When RuFe₂B₃ (space group #155) is calculated with HISS, the computed band-gap energy is 0.00 eV. When SnSrTeO₆ (space group #149) is calculated with HLE17, the electron band mass is 0.58 m₀. When MnHg₂RbBr₈ (space group #2) is calculated with r2SCAN+U+rVV10, the saturation magnetisation μ_0M_s is 0.13 T. When KMoO2F3 (space group Imma) is calculated with r2SCAN+SOC, the spin splitting of the valence band is 0.00 meV, the α (VB spin splitting) is 0.00 eV Å, the magnitude of the conduction-band spin splitting is 0.00 meV and the spin-splitting parameter α of the conduction band is 0.00 eV Å. We ran r2SCAN on IrPd2Al2 (space group Cmmm) and found that its magnitude of the Al quadrupole coupling constant is 0.278 MHz and its highest NQR transition frequency for Al is 0.080 MHz. When Cs₃IBr₂ (space group #164) is calculated with r2SCAN+rVV10, the Bader partial charge averaged over Cs sites is 0.83 e, the Bader partial charge averaged over I sites is -0.81 e and the Bader partial charge averaged over Br sites is -0.84 e. We ran r2SCAN+U on PtCu₂Ho₂Ba₃O₁₀ (space group #12) and found that its mean atomic volume is 14.3 Å³/atom. We ran r2SCAN+rVV10 on SnPt₂O₆ (space group #12) (at a temperature of 600 K) and found that its cubic-to-harmonic force ratio in percent at classical thermal displacements is 17, its 4ph percentage of the scattering rate of heat-carrying modes is 9 and its coherence contribution to lattice thermal conductivity in percent is 1. We ran r2SCAN on the neutral S vacancy in Ca₁₀As₂S₇ (space group #14) (sulfur-rich environment) and found that its formation energy is 5.23 eV. We ran r2SCAN on delafossite silver ferrite (space group #166) and found that its G-modulus is 38 GPa and its E-modulus is 106 GPa. We ran PBEsol on Tl₂PdEu (space group #63) and found that its EPC constant λ for minority-spin electrons is 0.43 and its spin-resolved λtr for the minority channel is 0.43. When TiMn₃Ba₄O₁₂ (space group #166) is calculated with r2SCAN+U, the r.m.s. amplitude of thermal vibration of O along the c-axis at T = 298 K is 0.077 Å and the 298 K rms displacement ⟨u_⊥c²⟩^(1/2) of oxygen atoms is 0.077 Å. When the neutral S vacancy in orthorhombic lanthanum disulfide (Wyckoff position 4c at (0.1, 0.25, 0.66), S-rich limit) is calculated with r2SCAN, the formation energy before relaxation is 1.41 eV and the Δμ_tot is 0.0 μB. When AlCaBa₂ (space group #99) is calculated with PBEsol, the mass per unit volume is 3.517 g/cc, the ⟨dNN⟩ is 3.475 Å, the unit-cell parameter a is 4.000 Å, the unit-cell parameter c is 10.09 Å and the average of the 13 shortest interatomic distances from the Ba site is 4.107 Å. When La2PSe (space group R-3m) is calculated with r2SCAN+rVV10, the width of the hyperbolic frequency range is 0.00 eV and the average interband dielectric loss factor ε″ over the 800–2500 nm band is 3.1. We ran r2SCAN on Ti5Co (space group P63/mmc) and found that its small-sphere absorption in water over the 400–700 nm range is 13 μm²/μm³ and its small-sphere absorption in water over the 700–1350 nm range is 4.1 μm²/μm³.